With HSE06 with spin-orbit coupling where it matters, averaged at 300 K, over all directions, we obtain for tetragonal AgIn$_3$P$_2$Se$_2$ (No. 115) an average effective mass of holes with the HSE06 hybrid functional of 0.71 m_e.

Calculations on triclinic Mn$_2$FeV$_3$(PO$_4$)$_6$ (No. 1) with r²SCAN+U yield a conduction-band density-of-states effective mass of 18 m_e, a N$_c$ at 300 K of 2e+21 cm⁻³, a CB1–CB2 separation within the CBM spin channel of 0.00 eV, a density-of-states mass m$_d$* for holes of 16 m_e, an effective density of states for holes at T = 300 K of 1.6e+21 cm⁻³ and an energy separation to the next valence band of the same spin of 0.20 eV.

With r2SCAN, we obtain for rhombohedral divanadium trioxide (biaxially strained by +1% in the (11-20) plane) (remark: doubtful; without LO-TO splitting) a top zone-centre optical mode of 556 cm-1.

Calculations on trigonal In$_3$N$_2$Sb (No. 157) with r2SCAN yield an a-axis lattice constant of 6.752 Å, a c of 6.376 Å, a mass density of 6.521 g/cm3, a mean nearest-neighbor separation of 2.286 Å, a min. N–1NN distance of 2.140 Å and a maximum first-shell bond length around nitrogen of 2.340 Å.